First-principles data

Compound & Space group & Functional & Unit-cell volume [Å³] & Number of formula units Z \\
\hline
cubic ZnPd2Mg & Fm-3m & PBEsol & 231.2 & 4 \\